## IrRhCo$_{2}$Al$_{4}$ in #123
DFT-r2SCAN results
remark: doubtful
total spin moment: 0.48 μB/formula unit

## Ba$_{6}$Cr$_{5}$SiO$_{16}$ in #146
DFT-r2SCAN results
remark: the magnetic order is undecided
total spin moment: 0.00 μB per formula unit

## ScTi2Co3 in P4/mmm
r²SCAN+rVV10 results
total spin moment per formula unit: 2.05 μB

## IrPtCo$_{6}$Si$_{4}$ in #6
mBEEF results
remark: another spin order may be lower
net magnetic moment: 4.06 μB/formula unit

## HgIn$_{2}$Se$_{3}$ in #12
r²SCAN+rVV10 results
magnetic moment: 0.00 μB/formula unit

## HfTi$_{2}$VO$_{8}$ in #47
PBE+U results
remark: another spin order may be lower
net moment: 1.00 μB/formula unit

## KNiCrF$_{6}$ in #216
DFT-r2SCAN results
total spin moment: 5.00 μB per formula unit

## Th$_{5}$SiSe$_{4}$ in #71
DFT-r2SCAN results
total magnetic moment per formula unit: 0.00 μB

## SnCu$_{3}$O$_{4}$ in #7
DFT-HSE06 results
remark: another spin order may be lower
M$_{tot}$ per f.u.: 1.03 μ_B

## Bi$_{2}$IrSe$_{5}$ in #11
HSE06+D3 results
net moment per formula unit: 0.00 μB

## Cs2AgCoF6 in Fm-3m
TPSS results
remark: other calculations of this phase find no net moment
total magnetic moment: 3.34 μB per formula unit

## MgVI3Br in C2/m
HSE06+D3(BJ) results
remark: another spin order may be lower
total magnetic moment: 3.0 μB per formula unit